Simulation summary

crystal, space group, theory, abs(m_spin) on Yb (SOC) [Bohr magnetons]
Na2Yb2B2TeO10, P21/c, DFT (r2SCAN), 0.87